Simulation summary

compound, symmetry, case, functional, remark, result
La-Ni compound LaNi2, I4_1/amd, -, DFT (r2SCAN), -, shear modulus 22.3 GPa; Young's modulus 61.9 GPa; Poisson ratio 0.39; density 7.46 g/cm³; hydrostatic bulk modulus 90.3 GPa; universal anisotropy index 0.26
Bi2BrO4Pr, P4/mmm, absolute temperature 600 K, DFT (r2SCAN), -, lattice thermal conductivity within one 100 nm grain (a) 3.2 W/(m K); lattice thermal conductivity within one 100 nm grain (b) 3.2 W/(m K); lattice thermal conductivity within one 100 nm grain (c) 0.52 W/(m K)
"cubic BeSe(111)B on top of rhombohedral BaTiF6(11-20), fit 4", -, -, r²SCAN+rVV10, -, work of separation 0.610 J/m²; shortest distance across 1.54 Å; interface dipole 1.63 eV
Ba-In-Ga-Sn compound Ba2InGa4Sn3, P-4m2, -, DFT (r2SCAN), -, mean interband ε2 from 800 to 2500 nm 29
NpO8Te2Tl2, P-1, -, r²SCAN+U, -, "electrons per atom (filled shells, O 2p) 4.7; band centre from the valence band top (filled shells, O 2p) -2.62 eV"
alumotantite (aluminum orthotantalate), -, -, GW (G₀W₀@r²SCAN), -, calculated band gap 5.50 eV
Ca2Rh2Zn3, C2/m, -, DFT (r2SCAN), -, states at the Fermi level 0.42 per eV per atom
Tb2Fe2Si2C, C2/m, -, DFT (r2SCAN), "metallic, and in good metals electrons carry most of the heat", bulk over shear modulus 1.39; longitudinal sound speed 5.32 km/s; transverse sound speed 3.22 km/s; mean sound speed 3.56 km/s; Debye temperature 423 K; minimum lattice thermal conductivity 1.0 W/(m K)
SmMnSi2, Cmcm, -, DFT (r2SCAN), -, energy of formation -0.66 eV per atom
GeIKO6, P312, -, r²SCAN+D3(BJ), -, calculated smallest direct gap 3.629 eV
AgCaO12P3Ti, R3c, -, DFT (r2SCAN), -, gap slope with pressure 12.7 meV/GPa; calculated gap slope with log volume -1.41 eV; calculated least direct gap slope with log volume -1.41 eV; log moment slope with log volume -0.24; hydrostatic bulk modulus 112 GPa
Sm-Ru-Ga compound Sm2Ru5Ga9, I4/mmm, -, DFT (r2SCAN), -, reflectance (450 nm) 45 %; reflectance (550 nm) 49 %; reflectance (633 nm) 49 %; reflectance (650 nm) 50 %
Cu2HgSe4Si, I-42m, -, DFT (r2SCAN), -, volume 22.5 Å³ per atom
BeCdGe2As4, I-4, +2% uniaxial strain along [001], hybrid DFT (HSE06), -, mean transverse strain -0.600 %
ZrSiSe, P4/nmm, -, DFT (r2SCAN), -, electron phonon coupling lambda 0.08; three lowest branches share of lambda 21 %; superconducting temperature 0.00 K; superconducting temperature anisotropic 0.00 K; Sommerfeld coefficient with phonon enhancement 0.55 mJ/(K² mol of formula units); states of both spins at Fermi level 0.07 per eV per atom
Rb2Tl2SnBr6, C2/m, -, r²SCAN+SOC, -, valence spin splitting 0.00 meV; valence spin splitting coefficient α 0.00 eV Å; conduction spin splitting 0.00 meV; conduction spin splitting coefficient α 0.00 eV Å